PaOs2 [C2221] by DFT (r2SCAN) => B_0 249 GPa